Computed values

Compound	Space group	Functional	Result
Ni₂ZrO₄	C2/c, no. 15	PBE+U	unit-cell volume (56 atoms) 664.2 Å³
K2Cd3Tl	R-3m	r2SCAN	unit-cell volume (hexagonal axes) 545.8 Å³; number of atoms in the cell 18
HfBBi	P-3m1, no. 164	r2SCAN+rVV10	unit-cell volume 112.8 Å³; number of formula units Z 2
AcSb	Fm-3m	HSE06	unit-cell volume 312.2 Å³; number of atoms in the cell 8
NaSrBi	F-43m	PET-MAD-S 1.6 (machine-learned potential)	unit-cell volume 467.8 Å³; number of formula units Z 4
Ta2RuSi2	C2/m	r2SCAN+rVV10	unit-cell volume 297.4 Å³; number of atoms in the cell 20
Mg₂Y₃Ag	P4/mmm, no. 123	optB88-vdW	unit-cell volume 153.7 Å³; number of atoms in the cell 6
ZrWB₄	P-6m2, no. 187	PET-MAD-S 1.6 (machine-learned potential)	unit-cell volume (12 atoms) 120.8 Å³; volume per atom 10.07 Å³